Calculated properties

According to DFT (r2SCAN), Pd3AgAu3 (space group P63/m) has a V_zz(Pd) of 0.73 ×10²¹ V/m², a magnitude of the Pd quadrupole coupling constant of 11.6 MHz, a frequency of the uppermost Pd NQR line of 3.31 MHz, a V_zz(Ag) of 1.29 ×10²¹ V/m² and a (V_xx − V_yy)/V_zz at the Ag site of 0.00.
According to DFT (r2SCAN), YZnAl (space group P-6m2) has a V_zz(Al) of 2.37 ×10²¹ V/m², a (V_xx − V_yy)/V_zz at the Al site of 0.00, a magnitude of the Al quadrupole coupling constant of 8.41 MHz and a frequency of the uppermost Al NQR line of 2.52 MHz.
At the r2SCAN+rVV10 level, monoclinic AlN2H6I3 (space group C2/m) shows a V_zz(Al) of -4.49 ×10²¹ V/m², a (V_xx − V_yy)/V_zz at the Al site of 0.82, a magnitude of the Al quadrupole coupling constant of 15.9 MHz, a frequency of the uppermost Al NQR line of 4.33 MHz, a V_zz(N) of -3.90 ×10²¹ V/m² and a (V_xx − V_yy)/V_zz at the N site of 0.05.
At the DFT (r2SCAN) level, CeCu2Ge2 (space group I4/mmm) shows a V_zz(Cu) of -1.27 ×10²¹ V/m², a (V_xx − V_yy)/V_zz at the Cu site of 0.00, a magnitude of the Cu quadrupole coupling constant of 6.73 MHz, a frequency of the uppermost Cu NQR line of 3.37 MHz, a V_zz(Ge) of 7.65 ×10²¹ V/m² and a (V_xx − V_yy)/V_zz at the Ge site of 0.00.
According to DFT (r2SCAN), orthorhombic RuS2 (ruthenium disulfide) (space group Pnnm) has a V_zz(Ru) of 4.56 ×10²¹ V/m², a (V_xx − V_yy)/V_zz at the Ru site of 0.81, a magnitude of the Ru quadrupole coupling constant of 50.8 MHz, a frequency of the uppermost Ru NQR line of 13.9 MHz, a V_zz(S) of 15.6 ×10²¹ V/m² and a (V_xx − V_yy)/V_zz at the S site of 0.18.
According to r2SCAN+rVV10, tetragonal SnIn2NiTe (space group P4/mmm) has a V_zz(Ni) of 3.14 ×10²¹ V/m², a (V_xx − V_yy)/V_zz at the Ni site of 0.00, a magnitude of the Ni quadrupole coupling constant of 12.3 MHz, a frequency of the uppermost Ni NQR line of 6.15 MHz, a V_zz(In) of -33.5 ×10²¹ V/m² and a (V_xx − V_yy)/V_zz at the In site of 0.02.
At the DFT (r2SCAN) level, MnSiB (space group P21/m) shows a V_zz(Mn) of -7.07 ×10²¹ V/m², a (V_xx − V_yy)/V_zz at the Mn site of 0.88, a magnitude of the Mn quadrupole coupling constant of 56.4 MHz, a frequency of the uppermost Mn NQR line of 15.2 MHz, a V_zz(Si) of -5.38 ×10²¹ V/m² and a (V_xx − V_yy)/V_zz at the Si site of 0.76.
According to r2SCAN+rVV10, monoclinic La6GeAs3Cl2 (space group C2/m) has a V_zz(Ge) of -2.08 ×10²¹ V/m², a (V_xx − V_yy)/V_zz at the Ge site of 0.24, a magnitude of the Ge quadrupole coupling constant of 9.85 MHz, a frequency of the uppermost Ge NQR line of 1.63 MHz, a V_zz(Cl) of -0.28 ×10²¹ V/m² and a (V_xx − V_yy)/V_zz at the Cl site of 0.10.
According to r2SCAN+rVV10, RbAgS4 (space group P212121) has a V_zz(Rb) of -2.88 ×10²¹ V/m², a (V_xx − V_yy)/V_zz at the Rb site of 0.64, a magnitude of the Rb quadrupole coupling constant of 9.29 MHz, a frequency of the uppermost Rb NQR line of 4.95 MHz, a V_zz(Ag) of -6.43 ×10²¹ V/m² and a (V_xx − V_yy)/V_zz at the Ag site of 0.65.
At the DFT (r2SCAN) level, SmIrIn2 (space group Cmcm) shows a V_zz(In) of 9.09 ×10²¹ V/m², a (V_xx − V_yy)/V_zz at the In site of 0.38, a magnitude of the In quadrupole coupling constant of 170 MHz and a frequency of the uppermost In NQR line of 28.0 MHz.
At the DFT (r2SCAN) level, orthorhombic BiScO3 (bismuth scandate) (space group Pnma) shows a V_zz(Bi) of -12.8 ×10²¹ V/m², a (V_xx − V_yy)/V_zz at the Bi site of 0.72, a magnitude of the Bi quadrupole coupling constant of 131 MHz, a frequency of the uppermost Bi NQR line of 20.9 MHz, a V_zz(Sc) of 0.70 ×10²¹ V/m² and a (V_xx − V_yy)/V_zz at the Sc site of 0.71.
At the DFT (r2SCAN) level, Rb2TlTaO4 (space group I-4) shows a V_zz(O) of -1.04 ×10²¹ V/m², a (V_xx − V_yy)/V_zz at the O site of 0.40, a magnitude of the O quadrupole coupling constant of 0.647 MHz and a frequency of the uppermost O NQR line of 0.188 MHz.
At the DFT (r2SCAN) level, monoclinic Ti8ON3 (space group C2/m) shows a V_zz(O) of -0.74 ×10²¹ V/m², a (V_xx − V_yy)/V_zz at the O site of 0.07, a magnitude of the O quadrupole coupling constant of 0.461 MHz and a frequency of the uppermost O NQR line of 0.138 MHz.
At the r2SCAN+rVV10 level, trigonal IrCdKCl6 (space group P312) shows a V_zz(Cl) of 17.3 ×10²¹ V/m², a (V_xx − V_yy)/V_zz at the Cl site of 0.68, a magnitude of the Cl quadrupole coupling constant of 34.2 MHz and a frequency of the uppermost Cl NQR line of 18.4 MHz.
According to r2SCAN+rVV10, orthorhombic YFrSiS4 (space group P212121) has a V_zz(Fr) of 17.0 ×10²¹ V/m², a (V_xx − V_yy)/V_zz at the Fr site of 0.32, a V_zz(Y) of -3.77 ×10²¹ V/m², a (V_xx − V_yy)/V_zz at the Y site of 0.98, a V_zz(Si) of -1.10 ×10²¹ V/m² and a (V_xx − V_yy)/V_zz at the Si site of 0.61.
At the DFT (r2SCAN) level, hexagonal Sr3C3Te (space group P-6m2) shows a V_zz(Te) of 10.4 ×10²¹ V/m² and a (V_xx − V_yy)/V_zz at the Te site of 0.00.